Computed values

## AlCrF5 (Immm)
r2SCAN+U+rVV10 results
mass density: 3.48 g cm⁻³
energy above the convex hull of competing phases: 37 meV atom⁻¹